DFT results

Ag2Al2TeS3 [C2], Mg on Al's site by r2SCAN with HSE06 band edges (remark: further charges may be stable) → unpaired electron number in the q = 0 state 1, unpaired electron number in the q = -1 state 0.00
Rb₂CaZnAs₂ [#72] by r2SCAN+rVV10 → computed E_gap 1.29 eV
C₁₅H₁₃Cl₂NOS [#2] by r2SCAN+rVV10 shifted to the HSE06 gap → computed onset energy in excess of the band gap Eg 0.07 eV, lowest photon energy with direct absorption coefficient α_dir ≥ 10 μm⁻¹ 2.45 eV, direct optical absorption coefficient α at λ = 589 nm 0.00 per μm, η_max of an ideal 0.5 μm thick solar cell (direct transitions only) 11.8 %
Sc4Ni2RuIn [R-3m] by r2SCAN meta-GGA → average volume of scandium atoms by Bader partitioning 11.2 Å3, average volume of nickel atoms by Bader partitioning 21.1 Å3, average volume of ruthenium atoms by Bader partitioning 26.0 Å3, average volume of indium atoms by Bader partitioning 27.9 Å3
a-In₂O₃-GeO₂-SnO₂-SiO₂ (molar ratio 39.9:30.8:18.2:11.2) by r2SCAN+rVV10 (remark: a learned potential made the glass) → phonon heat capacity Cv(100 K) in the harmonic approximation 0.174 kJ/(kg K), phonon heat capacity Cv(150 K) in the harmonic approximation 0.255 kJ/(kg K), phonon heat capacity Cv(200 K) in the harmonic approximation 0.317 kJ/(kg K), phonon heat capacity Cv(250 K) in the harmonic approximation 0.364 kJ/(kg K), phonon heat capacity Cv(300 K) in the harmonic approximation 0.399 kJ/(kg K), phonon heat capacity Cv(400 K) in the harmonic approximation 0.446 kJ/(kg K)
MnAl [#123], at a pressure of 15 GPa by WC → magnetic moment per atom 0.88 μB per atom
BaCaZnSe3 [Cmcm], neutral Ba vacancy, 36-atom cell, from the pure elements by DFT-LDA (remark: doubtful: it includes the strain energy of another functional's geometry) → formation energy 7.25 eV
LaMg3As3 [Pnma] by r2SCAN meta-GGA → nearest-neighbour Mg–As distance 2.58 angstrom, nearest-neighbour La–As distance 3.10 angstrom
InGaSb₂ [#166] by LAK → atomic volume 27.9 Å^3/atom
ThP [#225] by r2SCAN meta-GGA → ρ 8.64 g/cc, formation energy ΔEcp relative to the most competing phases -310 meV per atom, cohesive energy (E_coh) 6.40 eV atom⁻¹, D(EF) 0.60 per eV per atom [experiment: density = 8.81 g/cm³ (NaCl type, 298 K, P-deficient), cohesive energy = 1270 kJ/mol, or 6.581 eV per atom (heats of formation)]
CuAu₃Zn₂ [#65] by r2SCAN meta-GGA → CIELAB lightness 88, CIE 1976 a* coordinate 9, b* coordinate in CIELAB colour space 19, C*ab 21
Mg₂SeS [#156] by r2SCAN meta-GGA → bulk elastic modulus 54 GPa
Ca₂PdH₄ [#139] by LAK → formation enthalpy -0.63 eV atom⁻¹
YSiBO₅ [#144] by r2SCAN meta-GGA → high-frequency edge of the phonon DOS 1185 cm-1, zone-center wavenumber νLO of the highest longitudinal mode 1170 cm-1, average phonon frequency 537 cm-1, equivalent Debye temperature for the first phonon frequency moment 1031 K, largest phonon band gap 32 cm-1, zero-point energy 99.9 meV per atom
HoAsO₄ [#141] by r2SCAN meta-GGA (remark: 4f levels left out) → energy above the convex hull 0.0 meV per atom, ρ 6.53 g/cc
BaSrO₂ [#166], p-type carriers by r2SCAN with spin–orbit coupling → peak relaxation-time-normalized power factor at 300 K 50 ×10¹⁰ W/(m K² s), peak relaxation-time-normalized power factor at 600 K 94 ×10¹⁰ W/(m K² s), peak relaxation-time-normalized power factor at 900 K 110 ×10¹⁰ W/(m K² s)